r²SCAN predicts that AgBiOF2 [Cmcm, No. 63] has a shear modulus μ of 28.5 GPa, a Young modulus of 76.0 GPa, a Poisson's ratio σ of 0.33, a ρ of 7.98 g/cm3, a bulk modulus under hydrostatic loading of 72.5 GPa and a universal anisotropic index of 0.41. r2SCAN+U gives PdCrTaO6 [P42nm] a shear modulus μ of 101 GPa, a Young modulus of 266 GPa, a Poisson's ratio σ of 0.31, a ρ of 7.44 g/cm3, a bulk modulus under hydrostatic loading of 232 GPa and a universal anisotropic index of 2.4. r²SCAN gives CeFe4Al8 [I4/mmm, No. 139] a shear modulus μ of 82 GPa. r²SCAN predicts that V4Mo5 [C2/m, No. 12] has a shear modulus μ of 87.0 GPa, a Young modulus of 233 GPa, a Poisson's ratio σ of 0.34, a ρ of 8.70 g/cm3, a bulk modulus under hydrostatic loading of 239 GPa and a universal anisotropic index of 0.79. r²SCAN gives Zr2NiAs2 [P63/mmc, No. 194] a shear modulus μ of 73.4 GPa, a Young modulus of 189 GPa, a Poisson's ratio σ of 0.29, a ρ of 7.41 g/cm3, a bulk modulus under hydrostatic loading of 144 GPa and a universal anisotropic index of 0.40. r²SCAN predicts that AgZnInTe3 [Cm, No. 8] has a shear modulus μ of 17 GPa and a Young modulus of 45 GPa. r²SCAN gives La4ZnGaN [Cmcm, No. 63] a shear modulus μ of 25.3 GPa, a Young modulus of 66.2 GPa, a Poisson's ratio σ of 0.31, a ρ of 6.01 g/cm3, a bulk modulus under hydrostatic loading of 56.9 GPa and a universal anisotropic index of 0.67. r²SCAN gives Ba2SiO4 (dibarium silicate) [P21/m, No. 11] a shear modulus μ of 18.9 GPa, a Young modulus of 48.7 GPa, a Poisson's ratio σ of 0.29, a ρ of 4.90 g/cm3, a bulk modulus under hydrostatic loading of 27.5 GPa and a universal anisotropic index of 2.9. In the lab, Ba2SiO4 (Pnma) shows a density of 5.4 g/cm³. r²SCAN gives YAl3N4 [Cm, No. 8] a shear modulus μ of 64.1 GPa, a Young modulus of 171 GPa, a Poisson's ratio σ of 0.33, a ρ of 3.84 g/cm3, a bulk modulus under hydrostatic loading of 168 GPa and a universal anisotropic index of 0.48. r²SCAN predicts that Sr3Ga4Al2 [P-6m2, No. 187] has a shear modulus μ of 34.0 GPa, a Young modulus of 81.8 GPa, a Poisson's ratio σ of 0.20, a ρ of 4.15 g/cm3, a bulk modulus under hydrostatic loading of 44.3 GPa and a universal anisotropic index of 0.26. r2SCAN+rVV10 predicts that Nb3WSe2S6 [Imm2, No. 44] has a shear modulus μ of 32.2 GPa, a Young modulus of 79.8 GPa, a Poisson's ratio σ of 0.24, a ρ of 5.67 g/cm3, a bulk modulus under hydrostatic loading of 36.5 GPa and a universal anisotropic index of 5.3. r²SCAN predicts that ordered AuGaSe1.5S0.5 [C2, No. 5] has a shear modulus μ of 15.8 GPa, a Young modulus of 40.6 GPa, a Poisson's ratio σ of 0.29, a ρ of 6.94 g/cm3, a bulk modulus under hydrostatic loading of 31.1 GPa and a universal anisotropic index of 2.1.